r2SCAN predicts that BaSrTi2O6 (Amm2) has a cell volume V of 251.8 Å³ and a number of atoms in the cell of 20.